Simulation summary

| Compound | Symmetry | Functional | Cell volume V (hexagonal axes, Z = 3) [Å³] | Volume per atom [Å³] |
|---|---|---|---|---|
| Ca2Pt3Zn | R-3m | TM | 326.6 | 18.15 |